First-principles data

crystal & space group & theory & result \\
\hline
PbSbS$_{2}$Cl & P2$_{1}$/m & r²SCAN+rVV10 & exfoliation energy 34.4 meV/Å²; exfoliation energy 108 meV/atom; exfoliation energy without relaxing the layer 43.1 meV/Å² \\
YTeCl & Pmmn & r²SCAN+rVV10 & exfoliation energy 11.3 meV/Å²; exfoliation energy 47 meV/atom; exfoliation energy from a better stacking 12.0 meV/Å² \\